Simulation summary

With r2SCAN+SOC, we obtain for CsRb2AsS4 (space group I-42m) a spin-splitting energy ΔE (VB) of 0.00 meV and a spin splitting ΔCB of 0.00 meV.
With r2SCAN+SOC, we obtain for Y2CuInS4 (space group Cmcm) a spin-splitting energy ΔE (VB) of 0.00 meV, a valence-band spin-splitting coefficient α of 0.00 eV Å, a spin splitting ΔCB of 0.00 meV and a coefficient α of the linear-in-k spin splitting in the conduction band of 0.00 eV Å.
With r2SCAN+SOC, we obtain for C14H11O4Rb (space group C2/c) a spin-splitting energy ΔE (VB) of 0.00 meV, a valence-band spin-splitting coefficient α of 0.00 eV Å, a spin splitting ΔCB of 0.00 meV and a coefficient α of the linear-in-k spin splitting in the conduction band of 0.00 eV Å.
With r2SCAN+SOC, we obtain for SrSnO3 (space group Cmcm) a spin-splitting energy ΔE (VB) of 0.00 meV, a valence-band spin-splitting coefficient α of 0.00 eV Å, a spin splitting ΔCB of 0.00 meV and a coefficient α of the linear-in-k spin splitting in the conduction band of 0.00 eV Å.
Calculations on C22H18N4O2S2 (space group P-1) with r2SCAN+SOC yield a spin-splitting energy ΔE (VB) of 0.00 meV, a valence-band spin-splitting coefficient α of 0.00 eV Å, a spin splitting ΔCB of 0.00 meV and a coefficient α of the linear-in-k spin splitting in the conduction band of 0.00 eV Å.
Calculations on K3NaCe3S8 (space group R-3m) with r2SCAN+SOC yield a spin-splitting energy ΔE (VB) of 0.00 meV, a valence-band spin-splitting coefficient α of 0.00 eV Å, a spin splitting ΔCB of 0.00 meV and a coefficient α of the linear-in-k spin splitting in the conduction band of 0.00 eV Å.
With r2SCAN+SOC, we obtain for BiSF (space group P3m1) a spin-splitting energy ΔE (VB) of 25 meV, a spin splitting ΔCB of 220 meV and a coefficient α of the linear-in-k spin splitting in the conduction band of 1.7 eV Å.
Calculations on In2SiF8 (space group C2/m) with r2SCAN+SOC yield a spin-splitting energy ΔE (VB) of 0.00 meV, a valence-band spin-splitting coefficient α of 0.00 eV Å, a spin splitting ΔCB of 0.00 meV and a coefficient α of the linear-in-k spin splitting in the conduction band of 0.00 eV Å.
With r2SCAN+SOC, we obtain for TaAsO4 (space group Pc) a spin-splitting energy ΔE (VB) of 6 meV, a valence-band spin-splitting coefficient α of 0.10 eV Å and a spin splitting ΔCB of 63 meV.
With r2SCAN+SOC, we obtain for Cs3In2Br9 (space group P63/mmc) a spin-splitting energy ΔE (VB) of 0.00 meV, a valence-band spin-splitting coefficient α of 0.00 eV Å, a spin splitting ΔCB of 0.00 meV and a coefficient α of the linear-in-k spin splitting in the conduction band of 0.00 eV Å.
With r2SCAN+SOC, we obtain for SnHPO3 (space group Cc) a spin-splitting energy ΔE (VB) of 0.00 meV, a valence-band spin-splitting coefficient α of 0.06 eV Å and a spin splitting ΔCB of 66 meV.
Calculations on AgIn2SbO6 (space group R3) with r2SCAN+SOC yield a spin-splitting energy ΔE (VB) of 110 meV, a spin splitting ΔCB of 0.00 meV and a coefficient α of the linear-in-k spin splitting in the conduction band of 0.06 eV Å.
With r2SCAN+SOC, we obtain for K5AuPoO2 (space group P4/mmm) a spin-splitting energy ΔE (VB) of 0.00 meV, a valence-band spin-splitting coefficient α of 0.00 eV Å, a spin splitting ΔCB of 0.00 meV and a coefficient α of the linear-in-k spin splitting in the conduction band of 0.00 eV Å.
With r2SCAN+SOC, we obtain for Rb2NiWS4 (space group Fddd) a spin-splitting energy ΔE (VB) of 0.00 meV, a valence-band spin-splitting coefficient α of 0.00 eV Å, a spin splitting ΔCB of 0.00 meV and a coefficient α of the linear-in-k spin splitting in the conduction band of 0.00 eV Å.
Calculations on C17H16N4 (space group Pc) with r2SCAN+SOC yield a spin-splitting energy ΔE (VB) of 0.00 meV and a spin splitting ΔCB of 0.00 meV.
Calculations on NbHPo2 (space group R3m) with r2SCAN+SOC yield a spin-splitting energy ΔE (VB) of 99 meV, a valence-band spin-splitting coefficient α of 1.4 eV Å and a spin splitting ΔCB of 250 meV.
Calculations on AuPS4 (space group P-1) with r2SCAN+SOC yield a spin-splitting energy ΔE (VB) of 0.00 meV, a valence-band spin-splitting coefficient α of 0.00 eV Å, a spin splitting ΔCB of 0.00 meV and a coefficient α of the linear-in-k spin splitting in the conduction band of 0.00 eV Å.
With r2SCAN+SOC, we obtain for AlTe (space group R-3m) a spin-splitting energy ΔE (VB) of 0.00 meV, a valence-band spin-splitting coefficient α of 0.00 eV Å, a spin splitting ΔCB of 0.00 meV and a coefficient α of the linear-in-k spin splitting in the conduction band of 0.00 eV Å.
With r2SCAN+SOC, we obtain for Rb2Be3S4 (space group Ibam) a spin-splitting energy ΔE (VB) of 0.00 meV, a valence-band spin-splitting coefficient α of 0.00 eV Å, a spin splitting ΔCB of 0.00 meV and a coefficient α of the linear-in-k spin splitting in the conduction band of 0.00 eV Å.
Calculations on C12H20Ge2O2 (space group P21/c) with r2SCAN+SOC yield a spin-splitting energy ΔE (VB) of 0.00 meV, a valence-band spin-splitting coefficient α of 0.00 eV Å, a spin splitting ΔCB of 0.00 meV and a coefficient α of the linear-in-k spin splitting in the conduction band of 0.00 eV Å.
With r2SCAN+SOC, we obtain for ordered Ba1.5Ca0.5ReN3 (space group P-3m1) a spin-splitting energy ΔE (VB) of 0.00 meV, a valence-band spin-splitting coefficient α of 0.00 eV Å, a spin splitting ΔCB of 0.00 meV and a coefficient α of the linear-in-k spin splitting in the conduction band of 0.00 eV Å.
Calculations on C8H18Br4Si2 (space group P-1) with r2SCAN+SOC yield a spin-splitting energy ΔE (VB) of 0.00 meV, a valence-band spin-splitting coefficient α of 0.00 eV Å, a spin splitting ΔCB of 0.00 meV and a coefficient α of the linear-in-k spin splitting in the conduction band of 0.00 eV Å.
Calculations on TlBi3O4Br2 (space group Amm2) with r2SCAN+SOC yield a spin-splitting energy ΔE (VB) of 3 meV, a spin splitting ΔCB of 93 meV and a coefficient α of the linear-in-k spin splitting in the conduction band of 1.0 eV Å.
With r2SCAN+SOC, we obtain for aluminogermanate sodalite Na4Al3Ge3O12I a spin-splitting energy ΔE (VB) of 0.00 meV and a spin splitting ΔCB of 0.00 meV.